DFT results

hexagonal Ac3 Ca1 in P6₃/mmc by PBEsol -> mean E_vac for a set of vacancies 1.57 eV
hexagonal Cu1 Si1 Y1 in P6₃/mmc by PBEsol -> mean E_vac for a set of vacancies 2.14 eV
orthorhombic Ga2 Ge1 Rh5 in Pbam by r²SCAN -> mean E_vac for a set of vacancies 1.30 eV
YThBe2Si2 in P-3m1 by r²SCAN -> mean E_vac for a set of vacancies 2.69 eV
orthorhombic Co6 Fe1 Ga5 in Cmmm by r²SCAN -> mean E_vac for a set of vacancies 0.64 eV
orthorhombic Ru2 Tc1 Ti3 in Cmmm by r²SCAN -> mean E_vac for a set of vacancies 2.79 eV
orthorhombic Mn3 Pd5 in Cmmm by r²SCAN -> mean E_vac for a set of vacancies 1.43 eV
orthorhombic Co1 Ta1 in Pnma by r²SCAN -> mean E_vac for a set of vacancies 2.62 eV
tetragonal La4 Li1 Zn3 in I4/mmm by r²SCAN -> mean E_vac for a set of vacancies 0.84 eV